Computed values

Compound & System & Functional & Remark & Result \\
\hline
a-Sc–O (40 at.% Sc and 60 at.% O) & Nb$_\text{Sc}$ & hybrid DFT (HSE06) & this method missed its lab check; a learned potential made the glass & standard deviation over sites of the vertical level above valence band (charge +2 to +1) 0.14 eV; standard deviation over sites of the vertical level above valence band (charge +1 to +2) 0.10 eV; standard deviation over sites of the vertical level above valence band (charge +1 to 0) 0.07 eV; standard deviation over sites of the vertical level above valence band (charge 0 to +1) 0.19 eV \\
a-Si–N–O (40 at.% Si, 40 at.% N and 20 at.% O) & Te$_\text{Si}$ & hybrid DFT (HSE06) & this method missed its lab check in oxides; a learned potential made the glass; only 3 of 6 sites gave a value & standard deviation over sites of the vertical level above valence band (charge +1 to 0) 0.82 eV \\
a-Zr–O (33.3 at.% Zr and 66.7 at.% O) & Cu$_\text{i}$ & hybrid DFT (HSE06) & this method missed its lab check; a learned potential made the glass; only 3 of 6 sites gave a value; often inside a band & standard deviation over sites of the vertical level above valence band (charge +2 to +3) 0.21 eV \\